{"compound": "SrGeS2", "space_group": "Pm, no. 6", "method": "r²SCAN", "remark": "signs depend on the cell's orientation", "d31 coefficient [pC/N]": -3.3, "d32 coefficient [pC/N]": 1.8, "d33 coefficient [pC/N]": -3.0, "d35 coefficient [pC/N]": -13.8}
{"compound": "a-Zn0.54Mg0.27Al0.19O1.1", "method": "r2SCAN+rVV10", "remark": "a learned potential made the glass; this method failed its lab check; its conductivities tend to be low", "kAF (T = 600 K) [W/mK]": 1.02}
{"compound": "AgInO2(01-12) [R-3m] on top of SiC(110) [F-43m]", "method": "r2SCAN+rVV10 with HSE06 band edges", "Ev(AgInO2) - Ev(SiC) [eV]": -0.310, "Ec(AgInO2) - Ec(SiC) [eV]": -0.917}
{"compound": "SrCa2PdPt8", "space_group": "R-3m, no. 166", "method": "r²SCAN", "electric field gradient (EFG) Vzz at strontium nuclei [×10²¹ V/m²]": 8.17, "asymmetry parameter η of the Sr EFG tensor": 0.00, "absolute value of eQV_zz/h at the strontium nucleus [MHz]": 60.2, "highest pure quadrupole resonance frequency of strontium [MHz]": 10.0, "electric field gradient (EFG) Vzz at calcium nuclei [×10²¹ V/m²]": 0.29, "asymmetry parameter η of the Ca EFG tensor": 0.00}
{"compound": "Ca2Ge7O16", "space_group": "P-4b2, no. 117", "method": "r²SCAN", "slope of Eg versus pressure [meV/GPa]": 55.0, "calculated hydrostatic deformation potential of the gap (dE_g/dlnV) [eV]": -6.82, "calculated slope of the minimum direct gap vs. ln(V/V0) [eV]": -6.61, "bulk modulus −V(∂P/∂V) [GPa]": 124}
{"compound": "Ba2SnGeO6", "space_group": "R-3m, no. 166", "method": "r²SCAN", "theoretical density [g/cm^3]": 6.95, "E_compound − E_competing phases [meV per atom]": 39, "cohesive energy per atom [eV per atom]": 5.27}
{"compound": "Ca2Zn2SiGe (11-20)", "space_group": "P-6m2, no. 187", "system": "8.4 Å thick film", "method": "r2SCAN+D3(BJ)", "calculated energy gap [eV]": 0.35}
{"compound": "Zr4Ir7Ga6", "space_group": "Im-3m", "method": "r²SCAN", "⟨q_Bader⟩(Zr) [e]": 1.83, "⟨q_Bader⟩(Ir) [e]": -1.21, "⟨q_Bader⟩(Ga) [e]": 0.20}